Computed values

formula & symmetry & system & method & near-Fermi-level density of states (DOS, window half-width ≈ 0.2 eV) [states/eV per atom] \\
\hline
Cr4Mo & R-3m, No. 166 & in the V4Mo lattice & HSE & 0.473 \\